Calculated properties

1. chalcopyrite AgInS2 (I-42d), +1.5% shear strain between [100] and [001]: CHGNet 0.3.0 (machine-learned potential) frequency of the lowest Γ-point optical mode (negative values denote imaginary frequencies) 15.53 cm-1
2. SnF4(001)/cubic SrZrO3(100) interface: r2SCAN+rVV10 with HSE06 band edges band offset VBM(film) − VBM(substrate) -4.46 eV, band offset CBM(film) − CBM(substrate) -3.77 eV
3. InGaSeTe (P3m1), sheet, 2 layers: PBEsol+D3 (remark: doubtful) surface IP 5.35 eV
4. yttrium sulfofluoride (R-3m), evaluated at temperature T = 300 K: DFT-r2SCAN phonon frequency below which 50% of the heat is carried for a grain size of 100 nm 79 cm-1, phonon frequency below which 90% of the heat is carried for a grain size of 100 nm 189 cm-1